Simulation summary

compound & symmetry & case & method & remark & result & experiment \\
\hline
GaHfSbO$_{6}$ & Pna2$_{1}$ & - & PET-MAD, harmonic, on a structure that the potential relaxed and DFT didn't & - & ratio of the lowest phonon gap's upper edge to its lower (1 if there is no gap) by a learned potential 1; zero-point energy by a learned potential 73.2 meV per atom; vibrational entropy at 298 K by a learned potential 153.0 J/(mol K) & - \\
Sr2AgCuO4 & P4/mmm & - & DFT (r2SCAN) & - & vibrational entropy (50 K) 16.0 J/(mol K); vibrational entropy (100 K) 60.0 J/(mol K); vibrational entropy (200 K) 145.6 J/(mol K); vibrational entropy (298 K) 211.2 J/(mol K); vibrational entropy (600 K) 340.8 J/(mol K); vibrational entropy (1000 K) 440.0 J/(mol K) & - \\
TaTe$_{2}$ (tantalum(IV) telluride) & P6$_{3}$/mmc & - & r2SCAN+rVV10 & - & energy above hull 27 meV/atom; states at Fermi level 0.54 per eV per atom; unenhanced Sommerfeld coefficient 3.81 mJ/(mol K²); density 8.86 g/cm³; formation energy with spin-orbit coupling -0.397 eV/atom & TaTe2 (C2/m): density = 9.4 g/cm³ \\
Sr$_{4}$Cu$_{2}$Al$_{3}$ & C2/m & - & DFT (r2SCAN) & - & energy above hull 73 meV/atom; cohesive energy 3.02 eV/atom; states at Fermi level 0.57 per eV per atom; unenhanced Sommerfeld coefficient 12.06 mJ/(mol K²); density 3.65 g/cm³ & - \\
Sr$_{8}$Ag$_{2}$Zn & Cm & - & DFT (r2SCAN) & - & energy above hull 74 meV/atom; cohesive energy 2.03 eV/atom; states at Fermi level 0.70 per eV per atom; unenhanced Sommerfeld coefficient 18.3 mJ/(mol K²); density 3.45 g/cm³ & - \\
Sc$_{3}$MnPd$_{2}$ & Pmmm & - & DFT (r2SCAN) & - & energy above hull 33 meV/atom; cohesive energy 4.54 eV/atom; states at Fermi level 0.68 per eV per atom; unenhanced Sommerfeld coefficient 9.60 mJ/(mol K²); density 6.13 g/cm³ & - \\
V$_{2}$CN & P3m1 & - & PBEsol+DMFT & - & electronic heat capacity coefficient γ 9.060 mJ/(mol K²) & - \\
Y$_{2}$ScAl$_{6}$ & P6/mmm & - & DFT (r2SCAN) & - & energy above hull 58 meV/atom; cohesive energy 4.26 eV/atom; states at Fermi level 0.38 per eV per atom; unenhanced Sommerfeld coefficient 8.01 mJ/(mol K²); density 3.53 g/cm³ & - \\
La$_{3}$Fe$_{2}$Pd$_{2}$Ge$_{4}$ & Immm & - & DFT (r2SCAN) & - & energy above hull 54 meV/atom; cohesive energy 4.83 eV/atom; states at Fermi level 0.35 per eV per atom; unenhanced Sommerfeld coefficient 9.1 mJ/(mol K²); density 7.45 g/cm³ & - \\
NiFe$_{2}$(PO$_{4}$)$_{3}$ & R$\bar{3}$c & - & r2SCAN+U & - & vibrational entropy (50 K) 18 J/(mol K); vibrational entropy (100 K) 74 J/(mol K); vibrational entropy (200 K) 198 J/(mol K); vibrational entropy (298 K) 306 J/(mol K); vibrational entropy (600 K) 553 J/(mol K); vibrational entropy (1000 K) 763 J/(mol K) & - \\
PbTm2S4 & Pnma & - & DFT (r2SCAN) & - & isochoric heat capacity (50 K) 60.2 J/(mol K); isochoric heat capacity (100 K) 110.6 J/(mol K); isochoric heat capacity (200 K) 151.9 J/(mol K); isochoric heat capacity (298 K) 163.8 J/(mol K); isochoric heat capacity (600 K) 171.5 J/(mol K); isochoric heat capacity (1000 K) 173.6 J/(mol K) & - \\
Ni$_{3}$As$_{2}$Te$_{2}$ & C2/m & - & PBEsol+DMFT & - & electronic heat capacity coefficient γ 9.856 mJ/(mol K²) & - \\
Ba$_{2}$Pt$_{4}$SnAs$_{3}$ & P$\bar{4}$m2 & - & DFT (r2SCAN) & - & energy above hull 123 meV/atom; cohesive energy 4.67 eV/atom; states at Fermi level 0.57 per eV per atom; unenhanced Sommerfeld coefficient 13.4 mJ/(mol K²); density 10.64 g/cm³; formation energy with spin-orbit coupling -0.779 eV/atom & - \\
scheelite-type hafnium(IV) silicate (HfSiO4) & I4$_{1}$/a & - & DFT (r2SCAN) & - & vibrational entropy (50 K) 3.6 J/(mol K); vibrational entropy (100 K) 15.6 J/(mol K); vibrational entropy (200 K) 50.4 J/(mol K); vibrational entropy (298 K) 84.0 J/(mol K); vibrational entropy (600 K) 165.6 J/(mol K); vibrational entropy (1000 K) 235.8 J/(mol K) & - \\
Pd$_{2}$S$_{3}$ & R$\bar{3}$m & at 4.5 GPa & PBEsol+DMFT & - & electronic heat capacity coefficient γ 3.300 mJ/(mol K²) & - \\
CaAl$_{2}$As$_{2}$ & R$\bar{3}$m & - & DFT (r2SCAN) & - & entropy at 298.15 K 144.70 J/(mol K) & - \\
AuAl$_{2}$ with 1/7 of the Au sublattice occupied by Pd and 6/14 of the Al sublattice by Bi & - & - & DFT (r2SCAN) & it fails the test of stability & volume change on forming from the elements 4.18 %; heat of formation -0.211 eV/atom; energy above competing phases 0.13 eV/atom & - \\
TaSiP & - & slab cut parallel to the (100) plane, thickness: approx. 8 Å, indexing: ordered cell, substitution: V for outermost Ta & PBEsol+DMFT & - & electronic heat capacity coefficient γ 7.152 mJ/(mol K²) & - \\
La$_{3}$Mg$_{3}$PtIn$_{2}$ & P$\bar{6}$2m & - & DFT (r2SCAN) & - & energy above hull 36 meV/atom; cohesive energy 3.69 eV/atom; states at Fermi level 0.97 per eV per atom; unenhanced Sommerfeld coefficient 20.52 mJ/(mol K²); density 6.23 g/cm³; formation energy with spin-orbit coupling -0.643 eV/atom & - \\
HfPd2Si & P63/mmc & - & PBEsol+DMFT & - & electronic heat capacity coefficient γ 6.400 mJ/(mol K²) & - \\
HfPd & Pmma & - & PBEsol+DMFT & - & electronic heat capacity coefficient γ 4.162 mJ/(mol K²) & - \\
La$_{3}$Pd$_{3}$Ga$_{8}$ & Immm & - & DFT (r2SCAN) & - & energy above hull 61 meV/atom; cohesive energy 4.11 eV/atom; states at Fermi level 0.42 per eV per atom; unenhanced Sommerfeld coefficient 13.9 mJ/(mol K²); density 7.83 g/cm³ & - \\
MoPt$_{3}$ & Pm$\bar{3}$m & +1.5% biaxial (001) strain at constant perpendicular cell length & PBEsol+DMFT & - & electronic heat capacity coefficient γ 24.168 mJ/(mol K²) & - \\
Y$_{3}$Ni$_{7}$Cu$_{2}$ & R$\bar{3}$m & - & DFT (r2SCAN) & - & energy above hull 0.0 meV/atom; cohesive energy 4.73 eV/atom; states at Fermi level 0.66 per eV per atom; unenhanced Sommerfeld coefficient 18.7 mJ/(mol K²); density 7.77 g/cm³ & - \\
Y$_{3}$CuO$_{6}$ & P$\bar{1}$ & - & DFT (r2SCAN) & - & vibrational entropy (50 K) 13 J/(mol K); vibrational entropy (100 K) 46 J/(mol K); vibrational entropy (200 K) 127 J/(mol K); vibrational entropy (298 K) 198 J/(mol K); vibrational entropy (600 K) 350 J/(mol K); vibrational entropy (1000 K) 472 J/(mol K) & - \\
Ni$_{3}$Se$_{2}$ (nickel subselenide) & Cmcm & - & PBEsol+DMFT & - & electronic heat capacity coefficient γ 13.865 mJ/(mol K²) & - \\
HfPd$_{2}$Au$_{2}$ & C2/m & - & DFT (r2SCAN) & - & energy above hull 5 meV/atom; cohesive energy 4.90 eV/atom; states at Fermi level 0.43 per eV per atom; unenhanced Sommerfeld coefficient 5.05 mJ/(mol K²); density 15.58 g/cm³; formation energy with spin-orbit coupling -0.627 eV/atom & - \\
Fr2Ag2ZrSe4 & C222 & - & r2SCAN+rVV10 & - & vibrational entropy (50 K) 99.0 J/(mol K); vibrational entropy (100 K) 205.2 J/(mol K); vibrational entropy (200 K) 341.1 J/(mol K); vibrational entropy (298 K) 425.7 J/(mol K); vibrational entropy (600 K) 580.5 J/(mol K); vibrational entropy (1000 K) 694.8 J/(mol K) & - \\
TaNiSe$_{3}$ & P2$_{1}$/m & - & r2SCAN+rVV10 & - & energy above hull 106 meV/atom; cohesive energy 4.91 eV/atom; states at Fermi level 0.40 per eV per atom; unenhanced Sommerfeld coefficient 4.75 mJ/(mol K²); density 7.37 g/cm³; formation energy with spin-orbit coupling -0.633 eV/atom & - \\
Fe3Co3Si2 & Pmmm & - & DFT (r2SCAN) & - & energy above hull 65 meV/atom; cohesive energy 5.01 eV/atom; states at Fermi level 0.26 per eV per atom; unenhanced Sommerfeld coefficient 4.96 mJ/(mol K²); density 7.62 g/cm³ & - \\
Ca$_{5}$Al$_{9}$ & R$\bar{3}$m & - & DFT (r2SCAN) & - & energy above hull 11 meV/atom; cohesive energy 3.39 eV/atom; states at Fermi level 0.45 per eV per atom; unenhanced Sommerfeld coefficient 14.8 mJ/(mol K²); density 2.34 g/cm³ & - \\
Sc5RhAu4 & P4/mmm & on the lattice of Sc5RhPd4 & PBEsol+DMFT & - & electronic heat capacity coefficient γ 17.44 mJ/(mol K²) & - \\